Computed values

Formula & Space group & Theory & Result \\
\hline
K4AmNb5O15 & C2/m & r2SCAN & N(E$_F$) with SOC 0.26 per eV per atom \\
W2FePt & P4/mmm & r2SCAN & N(E$_F$) with SOC 0.48 per eV per atom; spin-orbit-corrected cohesive energy E$_{coh}$ 6.21 eV/atom \\